Simulation summary

Li2PbThCl8 [P-1] / r2SCAN+rVV10 / effective hole mass along the crystallographic c axis 1.7 m₀ / m_h* (4° from a) 7.2 m₀ / effective hole mass at 4 degrees from the direction perpendicular to the a–c plane 8.5 m₀
Rb3Sc3PaS8 [R-3m] / r2SCAN+rVV10 / hole effective mass in the ab plane 18 m₀
orthorhombic SrGaO(BO3) [Pccn] / r2SCAN meta-GGA / effective hole mass along the crystallographic c axis 3.4 m₀ / effective mass of holes in the a direction 4.9 m₀
Na3Sc2TiS6 [C2/m] / r2SCAN meta-GGA / m*_h,b 27 m₀ / hole eff. mass (3° from ab-plane normal) 31 m₀ / m_h* (3° from a) 35 m₀
monoclinic Rb2Zn2O3 [C2/m] / r2SCAN meta-GGA / m*_h,b 0.86 m₀ / hole mass 23° off [101] 9.8 m₀ / hole mass 7° off [10−1] 20 m₀
monoclinic K2MgFeCl6 [C2/m] / r2SCAN+U / m*_h,b 3.3 m₀ / hole effective mass perpendicular to the ab plane 3.4 m₀
monoclinic BiSbCl [C2/m] / r2SCAN+rVV10 / m*_h,b 0.12 m₀ / m*_h (∥ [10−1]) 0.60 m₀ / hole mass 17° off [101] 1.2 m₀
orthorhombic RbCu2TaTe4 [Ama2] / r2SCAN+rVV10 / effective mass of holes in the a direction 0.49 m₀ / effective hole mass along the crystallographic c axis 0.92 m₀ / m*_h,b 1.1 m₀
monoclinic CsThBS4 [P2_1/m] / r2SCAN+rVV10 / m*_h,b 0.42 m₀ / effective mass of holes in the a direction 3.8 m₀
orthorhombic Na3BaSr2BiAs2 [Amm2] / r2SCAN+rVV10 / effective mass of holes in the a direction 0.21 m₀ / effective hole mass along the crystallographic c axis 2.5 m₀ / m*_h,b 2.7 m₀
CaTaO2N [I4/mcm] / r2SCAN meta-GGA / hole effective mass in the ab plane 3.9 m₀ / effective hole mass along the crystallographic c axis 0.15 m₀
monoclinic Ca2Te2O7 [Cm] / r2SCAN meta-GGA / m_h* (3° from a) 2.3 m₀ / hole eff. mass (3° from ab-plane normal) 3.2 m₀ / m*_h,b 14 m₀
double perovskite Ca2GaTaO6 / r2SCAN meta-GGA / hole mass 13° off the bc-plane normal 4.6 m₀ / m*_h,b 4.6 m₀ / hole effective mass at 13 degrees from the crystallographic c direction 5.2 m₀
monoclinic Rb3Np2PuSe6 [C2/m] / r2SCAN+rVV10 / effective mass of holes in the a direction 0.86 m₀ / m*_h,b 3.1 m₀ / hole effective mass perpendicular to the ab plane 25 m₀
monoclinic Ba2Mg2P3 [C2/m] / r2SCAN+rVV10 / m*_h,b 0.42 m₀ / hole effective mass perpendicular to the ab plane 1.1 m₀ / effective mass of holes in the a direction 11 m₀
BaBeO2 [P3121] / r2SCAN meta-GGA / hole effective mass in the ab plane 3.8 m₀ / effective hole mass along the crystallographic c axis 6.0 m₀